Ca2Ag2SeTeF2 [P4mm, no. 99], same cell size and shape as Sr2Ag2SeTeF2; DFT-PBEsol; minimum optical phonon frequency ω_min at the Γ point (imaginary modes negative) 38.92 cm-1
Al5Cd [Pmma, no. 51]; DFT-PBEsol; minimum optical phonon frequency ω_min at the Γ point (imaginary modes negative) 34.12 cm-1
As2OSeS [P1, no. 1], (010)-plane biaxial strain: -2.4%; HSE06+D3(BJ); minimum optical phonon frequency ω_min at the Γ point (imaginary modes negative) 56.84 cm-1
CaPtSiGe2 [I4mm, no. 107]; DFT-PBEsol; minimum optical phonon frequency ω_min at the Γ point (imaginary modes negative) 102.8 cm-1
KBaHgAs [F-43m]; PET-OMAD-S (machine-learned potential); minimum optical phonon frequency ω_min at the Γ point (imaginary modes negative) 48.31 cm-1
Ta2Pd [I4/mcm]; EAM (force field); minimum optical phonon frequency ω_min at the Γ point (imaginary modes negative) 54.58 cm-1
Mo3WO12 [Cm], +2.4% biaxial strain in the (001) plane; DFT-PBEsol; minimum optical phonon frequency ω_min at the Γ point (imaginary modes negative) 50.98 cm-1; direction-averaged optical dielectric constant 5.696; polarization-averaged long-wavelength refractive index 2.387
RbBa2O6At [R-3, no. 148]; DFT (r2SCAN); minimum optical phonon frequency ω_min at the Γ point (imaginary modes negative) 65.20 cm-1; direction-averaged optical dielectric constant 3.494; polarization-averaged long-wavelength refractive index 1.869; birefringence Δn (n_e − n_o) -0.002
In4GaN5 [Imm2, no. 44]; DFT (r2SCAN); minimum optical phonon frequency ω_min at the Γ point (imaginary modes negative) 77.94 cm-1
La3Ni2Au [P4/mmm], on the lattice of Y3Ni2Au; MACE-MPA-0 (machine-learned potential); minimum optical phonon frequency ω_min at the Γ point (imaginary modes negative) 27.21 cm-1
Zr2N2Se [P63/mmc, no. 194], (0001)-plane biaxial strain: -1%; hybrid DFT (HSE06); minimum optical phonon frequency ω_min at the Γ point (imaginary modes negative) 73.19 cm-1
Ga3AlNAs3 [Pm, no. 6], (001)-plane biaxial strain: +0.5%; GFN1-xTB (tight binding); minimum optical phonon frequency ω_min at the Γ point (imaginary modes negative) 41.63 cm-1
Mg5ZnTe6 [P-31m], +1% uniaxial strain along [0001]; SG4; minimum optical phonon frequency ω_min at the Γ point (imaginary modes negative) 53.27 cm-1
BeZn5SSe5 [Pm, no. 6]; MACE-MPA-0+D3(BJ) (machine-learned potential); minimum optical phonon frequency ω_min at the Γ point (imaginary modes negative) 48.10 cm-1
LiHS [Ama2, no. 40]; PET-OMAD-S (machine-learned potential); minimum optical phonon frequency ω_min at the Γ point (imaginary modes negative) 120.6 cm-1
ScInS3 [Cmc21]; PET-OMat-S+D3(BJ) (machine-learned potential); minimum optical phonon frequency ω_min at the Γ point (imaginary modes negative) 46.59 cm-1
galena (PbS) [Fm-3m], -0.5% uniaxial strain along [110]; DFT (LDA); minimum optical phonon frequency ω_min at the Γ point (imaginary modes negative) 79.73 cm-1
4H-SnS2, +2.25% shear deformation between [1-100] and [11-20]; r2SCAN+D3(BJ); minimum optical phonon frequency ω_min at the Γ point (imaginary modes negative) 25.74 cm-1
ScAuAg [I4mm, no. 107], +2% [110] uniaxial strain; hybrid DFT (HSE06); minimum optical phonon frequency ω_min at the Γ point (imaginary modes negative) 99.05 cm-1
Ga2Al2N3P [Cmm2, no. 35], (001)-plane biaxial strain: +1.5%; DFT-PBEsol; minimum optical phonon frequency ω_min at the Γ point (imaginary modes negative) 147.4 cm-1
YInS2 [R-3m, no. 166]; DFT (r2SCAN); minimum optical phonon frequency ω_min at the Γ point (imaginary modes negative) 41.96 cm-1
SiC [C2/m, no. 12], -1.2% [100] uniaxial strain; DFT (r2SCAN); minimum optical phonon frequency ω_min at the Γ point (imaginary modes negative) 228.1 cm-1
TiRh3 [Pm-3m], +3% uniaxial strain along [111], other dimensions held; DFT (r2SCAN); minimum optical phonon frequency ω_min at the Γ point (imaginary modes negative) 140.3 cm-1
Tl3VO4 [Imm2, no. 44]; DFT-PBEsol; minimum optical phonon frequency ω_min at the Γ point (imaginary modes negative) 22.11 cm-1; direction-averaged optical dielectric constant 5.829; polarization-averaged long-wavelength refractive index 2.414